DFT results

| Formula | Symmetry | Functional | Hull distance [meV/atom] | Cohesive energy of the solid [eV/atom] | Total DOS at the Fermi energy [per eV per atom] | Bare electronic specific heat coefficient γ [mJ/(mol K²)] | Density [g/cc] |
|---|---|---|---|---|---|---|---|
| ZrNi₂Al₅ | No. 139 | DFT-r2SCAN | 3 | 4.74 | 0.29 | 5.44 | 4.93 |